r2SCAN+rVV10 gives the 121Sb Mössbauer spectrum of C6H24Cl6N3Sb (space group P-1) an isomer shift against InSb (Sb) of -7.52 mm/s, a quadrupole coupling (Sb) of 7.44 mm/s, a field gradient Vzz (Sb) of -17.0 ×10²¹ V/m² and a field gradient's asymmetry (Sb) of 0.24.

r2SCAN+U predicts that ZrTiMoO6 (space group Pc) has an other spins edge below the valence band top of 1.16 eV and an other spins edge above the conduction band bottom of 0.72 eV.

PBEsol gives orthorhombic CrAu$_5$ (space group Pmmm, #47) (remark: doubtful: it relaxed to a cell whose proportions differ from the given one's by over 8%) a magnetic moment of 0.00 μB per atom.

r2SCAN predicts that monoclinic Sc$_2$Hf$_4$Ga$_3$N$_3$ (space group C2/c, #15) has a mean Bader basin volume (Sc) of 10.5 Å³, a mean Bader basin volume (Hf) of 14.0 Å³, a mean Bader basin volume (Ga) of 23.9 Å³ and a mean Bader basin volume (N) of 12.6 Å³.

r2SCAN predicts that tetragonal Ga$_2$AlPSb$_2$ (space group I$\bar{4}$m2, #119) has a volume of 26.0 Å³ per atom.

r2SCAN predicts that hexagonal BaHOI (space group P6$_3$mc, #186) has a calculated band gap of 4.44 eV.

r2SCAN+rVV10 gives C16H13N3O2 (space group P-1) an electron density of states mass of 10 m_e, an effective density of conduction states at 300 K of 8.5e+20 per cm³, a distance to the next conduction band of 0.08 eV, a hole mass of 17 m_e, a hole density of states mass of 13 m_e and an effective density of valence states at 300 K of 1.2e+21 per cm³.

PBEsol predicts that tetragonal ordered TaW$_{0.8}$Mo$_{0.2}$ (space group P4/mmm, #123) has a lowest optical phonon at the zone centre (negative if imaginary) of 42.20 cm⁻¹.

HSE06 + SOC gives the In$_{0.625}$Al$_{0.0625}$Ga$_{0.3125}$As–AlAs$_{0.75}$Sb$_{0.25}$ heterointerface grown on InP(001) an electron barrier from the first layer into the second of 0.710 eV, a hole barrier from the first layer into the second of 0.160 eV, a calculated first layer's gap of 0.630 eV and a calculated second layer's gap of 1.50 eV.

r2SCAN gives tetragonal V$_2$Au$_3$ (space group P4/nmm, #129) a nearest neighbours (V–Au) of 2.72 Å.

r2SCAN+rVV10 predicts that monoclinic TiTaTe$_4$ (space group P2/m, #10) has an exfoliation energy of 22.9 meV/Å², an exfoliation energy of 93 meV/atom, a layer states at Fermi level of 0.51 per eV per atom, a layer work function of 4.65 eV and a layer thickness between outermost nuclei of 3.52 Å.

r2SCAN gives tetragonal Tb$_2$Ni$_2$In (space group P4/mbm, #127) an elastic constant (C11) of 130 GPa, an elastic constant (C12) of 68.5 GPa, an elastic constant (C13) of 69.8 GPa, an elastic constant (C33) of 118 GPa, an elastic constant (C44) of 51.1 GPa and an elastic constant (C66) of 45.7 GPa.

r2SCAN predicts that monoclinic PdAg$_2$Sn$_4$ (space group C2/m, #12) has a bulk modulus of 74 GPa.

r2SCAN gives tetragonal CrPd$_{12}$Cu$_3$ (space group P4/mmm, #123) a volume of 14.3 Å³ per atom.

r2SCAN predicts that MgPt2RhO6 (space group Cmmm) has a bulk over shear modulus of 2.63, a longitudinal sound speed of 5.87 km/s, a transverse sound speed of 2.94 km/s, a mean sound speed of 3.30 km/s, a Debye temperature of 441 K and a minimum lattice thermal conductivity of 1.3 W/(m K).

r2SCAN gives the hexagonal TiNiGa(30$\bar{3}$2) surface (space group P$\bar{6}$2m, #189) a work function of 4.20 eV.

r2SCAN+U predicts that trigonal SrCoIrO$_6$ (space group P312, #149) has a quadrupole coupling size (Co) of 18.5 MHz, a highest NQR line (Co) of 3.91 MHz, a field gradient Vzz (O) of -5.73 ×10²¹ V/m², a field gradient's asymmetry (O) of 0.95, a quadrupole coupling size (O) of 3.55 MHz and a highest NQR line (O) of 0.946 MHz.

r2SCAN+rVV10 predicts that Co2Cu7 (space group P-31m) has a magnetic moment of 0.37 μB per atom.

r2SCAN predicts that D03 Mn$_3$Si has a log moment slope with log volume of 1.64 and a hydrostatic bulk modulus of 197 GPa.

r2SCAN shifted to the HSE06 gap + SOC predicts that Sr2BiAlTe5 (space group Cmc21) has a calculated onset above band gap of 0.16 eV, an onset of direct absorption at 10 per μm of 1.66 eV, a direct absorption at 589 nm of 22 per μm and an efficiency of an ideal solar cell 0.5 μm thick by direct absorption of 28.2 %.

r2SCAN+rVV10 gives orthorhombic CsCeCuS$_3$ (space group Cmcm, #63) a vibrational free energy (50 K) of 30 meV/atom, a vibrational free energy (100 K) of 25 meV/atom, a vibrational free energy (200 K) of 4 meV/atom, a vibrational free energy (298 K) of -28 meV/atom, a vibrational free energy (600 K) of -168 meV/atom and a vibrational free energy (1000 K) of -413 meV/atom.

r2SCAN gives tetragonal CsCa$_2$Cr$_2$H$_{11}$ (space group I4/mmm, #139) a magnetic moment of 0.00 μB per atom.

rVV10 predicts that SnSeTe (space group P-3m1) (+3% biaxial strain in the (0001) plane, other dimensions held) (remark: without LO-TO splitting) has a highest zone-center phonon of 135 cm⁻¹.

PBEsol predicts that V$_{Ir}$[0] in orthorhombic LaIrIn$_4$ (space group Pmma, #51) (pure-element reservoirs, 24-atom supercell) has a formation energy of 1.21 eV.